{"formula": "Zr4N5", "sg": "C2/m", "xc": "DFT (PBEsol)", "unit-cell volume (Z = 2) [Å³]": 233.1}
{"formula": "Ba8Pt4Au", "sg": "Cm", "xc": "DFT (r2SCAN)", "unit-cell volume (26 atoms) [Å³]": 1175}
{"formula": "MgSc₂ZrO₆", "sg": "P2₁/c, #14", "xc": "MACE-MPA-0 (machine-learned potential)", "unit-cell volume [Å³]": 228.8, "number of formula units Z": 2}
{"formula": "Sr₃V₂O₈", "sg": "R3̄m, #166", "xc": "DFT (PBEsol)", "unit-cell volume (hexagonal axes) [Å³]": 538.7, "number of formula units Z": 3}
{"formula": "InGaAl2Sb4", "sg": "I-42m", "xc": "DFT (LDA)", "unit-cell volume [Å³]": 470.8, "number of atoms in the cell": 16}
{"formula": "PdAuAl₂", "sg": "Fm3̄m, #225", "xc": "DFT (r2SCAN)", "unit-cell volume (Z = 4) [Å³]": 240.5}
{"formula": "Bi₂Te₂S", "sg": "C2/m, #12", "xc": "optB86b-vdW", "unit-cell volume (10 atoms) [Å³]": 315.6}
{"formula": "HfMo₂", "sg": "Fd3̄m, #227", "xc": "vdW-DF2", "unit-cell volume (Z = 8) [Å³]": 458.4}
{"formula": "MgCr₂Te₄", "sg": "Fd3̄m, #227", "xc": "DFT (PBE)", "unit-cell volume (56 atoms) [Å³]": 1579}
{"formula": "BaCaNb₂O₆", "sg": "P4/mmm, #123", "xc": "DFT (PBEsol)", "unit-cell volume [Å³]": 130.9, "number of formula units Z": 1, "volume per atom [Å³]": 13.09}
{"formula": "Tl₄PbTe₃", "sg": "I4/mcm, #140", "xc": "B3LYP", "unit-cell volume [Å³]": 1182, "number of atoms in the cell": 32, "volume per atom [Å³]": 36.95}
{"formula": "Zr2NiGa3", "sg": "Cm", "xc": "DFT (r2SCAN)", "unit-cell volume [Å³]": 199.0, "number of formula units Z": 2}